Calculated properties

monoclinic TbBr2Cl (C2/m, No. 12) by r2SCAN+rVV10 → electron effective mass along a direction 18° from [100] 1.0 m_e, effective electron mass in the b direction 1.5 m_e, conduction-band effective mass at 18° from the normal to the (001) plane 1.7 m_e
BiTeSe4 (P2/m) by r2SCAN+rVV10 → average volume per atom 28 A^3/atom
tetragonal PtFe2Zr5 (I4/mcm, No. 140) by r²SCAN → absolute local spin moment on Fe including SOC 2.04 μB
monoclinic CuSrSbOSe2 (P21/m, No. 11), copper vacancy migration, ion charge: 1, path: the easiest by HSE06 on a learned potential's paths → activation energy for migration 0.34 eV
hexagonal Fe2Ti3Si3 (P63/mcm, No. 193), (11-22)-oriented surface by r²SCAN → γ_surf 2.1 J/m^2
rhombohedral TaCu3Te3S (R3m, No. 160) by r2SCAN and r2SCAN+rVV10 (remark: signs depend on the cell's orientation) → r22^el -1.81 pm/V, r33^el 0.66 pm/V, r51^el -0.25 pm/V, r13^el -0.23 pm/V
hexagonal HfK2H6 (P-62m, No. 189), hafnium on the potassium site by HSE06 → (3+/2+) thermodynamic transition level above the valence band edge 2.65 eV, (3+/2+) thermodynamic transition level below the conduction band edge 2.23 eV, (2+/1+) thermodynamic transition level above the valence band edge 3.40 eV, (2+/1+) thermodynamic transition level below the conduction band edge 1.49 eV, (1+/0) thermodynamic transition level above the valence band edge 3.50 eV, (1+/0) thermodynamic transition level below the conduction band edge 1.39 eV
monoclinic In3B2P2As3 (Cm, No. 8), silicon replacing arsenic (next to 1 B), 1 out of 9 by BEEF-vdW (remark: doubtful: it includes the strain energy of another functional's geometry) → energy of substitution 0.7 eV
LiMgPS4 (I-4) by r²SCAN → principal EFG component Vzz at the Li site 0.055 ×10²¹ V/m², EFG asymmetry parameter η at the Li site 0.00, modulus of the lithium nuclear quadrupole coupling e²Qq/h 0.053 MHz, highest nuclear quadrupole resonance frequency of lithium 0.027 MHz, principal EFG component Vzz at the Mg site 1.04 ×10²¹ V/m², EFG asymmetry parameter η at the Mg site 0.00
cubic RuFeZrHf (F-43m, No. 216) by r²SCAN → volume dependence of the magnetic moment, ∂ln m/∂ln V 2.84, bulk modulus (K) 172 GPa
triclinic V2Co2O7 (P-1, No. 2) by r²SCAN → maximum local magnetic moment 2.46 μB, saturation magnetisation μ_0M_s 0.00 T, magnetic energy difference ΔE = E_other − EFM (lowest-energy other order) -9 meV per magnetic atom
monoclinic Cd6S2SeTe3 (Cm, No. 8), under biaxial strain of +2% in the (001) plane by r²SCAN → average volume per atom 31 A^3/atom
rhombohedral CrScN2 (R-3m, No. 166), at 300 kelvin by r²SCAN → phonon frequency below which 50% of the heat is carried for a grain size of 100 nm 194 cm^-1, phonon frequency below which 90% of the heat is carried for a grain size of 100 nm 377 cm^-1
monoclinic WRbCl6 (C2/c, No. 15) by r2SCAN+U+rVV10 → mean atoms-in-molecules (AIM) basin volume for Rb 27.4 Å³, mean atoms-in-molecules (AIM) basin volume for W 11.6 Å³, mean atoms-in-molecules (AIM) basin volume for Cl 28.6 Å³
Ca6Ni5O15 (P21), (010) surface, ending in Ca2O over CaO, from the bulk band edges by r2SCAN+U → conduction band minimum below the vacuum level 3.2 eV
Rb2SnTe4 (Pnma), element: Rb by r2SCAN+rVV10, harmonic → frequency of the lowest-lying optic mode at the Brillouin-zone centre (r²SCAN, imaginary taken as negative) 21 cm^-1, highest Γ-point phonon frequency without LO-TO splitting (r2SCAN) 196 cm^-1, lowest phonon frequency at cell-doubling wave vectors from r2SCAN (negative values denote imaginary modes) 16 cm^-1, softest unstable phonon frequency calculated with the r2SCAN functional (negative, or 0 if there is none) 0 cm^-1, highest frequency in the r²SCAN phonon dispersion 196 cm^-1, average phonon frequency (r2SCAN) 82 cm^-1